DFT results

We ran r2SCAN+rVV10 on lithium lead iodide (space group P21/m, monoclinic) and found that its energy above the ground-state hull is 19 meV atom⁻¹, its cohesive energy is 2.78 eV atom⁻¹, its volumetric mass density is 5.12 g/cc and its heat of formation with spin-orbit effects included is -0.907 eV atom⁻¹.

We ran Meep, on r2SCAN on Sr2Rh7P6 (space group P-421m) and found that its wire grid polariser extinction ratio (ER) at 365 nm is 23.8 dB and its wire-grid pass-axis transmission (365 nm) is 65 %.

We ran HSE06 on the B_Si–Fe_i pair in silicon and found that its binding energy for p-type limit, E_F = E_v (isolated defects minus complex) is 0.73 eV, its binding energy for E_F = E_v + E_g/2 (isolated defects minus complex) is 0.66 eV, its binding energy for n-type limit, E_F = E_c (isolated defects minus complex) is 0.25 eV and its binding energy for neutral pair from neutral constituents (isolated defects minus complex) is 1.39 eV.

When silver copper ruthenium oxide (Ag2CuRuO4) (space group P2/m, monoclinic) (u: 8.5, double counting: following, kelvin: 600) is calculated with r2SCAN+DMFT at 600 K with U = 8.5 eV, the magnetic-ion character at the poorer band edge in DMFT, set to 0 if gapless or if a wide band determines the gap is 61 %.